Er3Ni2Ga2Si2 (Amm2) by DFT (r2SCAN) => volume of the conventional unit cell (18 atoms) 313.6 Å³
CaThF6 (P-6m2) by DFT (r2SCAN) => cell volume V 103.4 Å³, number of formula units Z 1
InLiO (P4/mmm) by DFT (PBEsol) => volume of the unit cell (Z = 1) 39.63 Å³, volume per atom 13.21 Å³
K4BaO3 (Imm2) by hybrid DFT (HSE06) => unit-cell volume 383.8 Å³, number of formula units Z 2
Mo2N (I41/amd) by MACE-MPA-0 (machine-learned potential) => conventional cell volume (Z = 4) 147.5 Å³, volume per atom 12.29 Å³
La2Au4AlGe3 (P-4m2) by DFT (r2SCAN) => volume of the unit cell 208.7 Å³, number of atoms in the cell 10, volume per atom 20.87 Å³
KSb(BO3)2 (R-3) by DFT (r2SCAN) => volume of the conventional unit cell (hexagonal axes) 377.1 Å³, number of formula units Z 3
Be3HgS4 (P-43m) by PET-OMAD-S (machine-learned potential) => unit cell volume (8 atoms) 132.9 Å³